monoclinic PtVTe4 (P2/m, #10)
functional: r²SCAN+rVV10
energy of exfoliation: 27.8 meV/Å²
E_exf: 125 meV/atom
exfoliation energy without layer relaxation: 34.8 meV/Å²
single-layer electronic density of states at the Fermi energy: 0.49 per eV per atom
work function W of the 2D sheet: 5.19 eV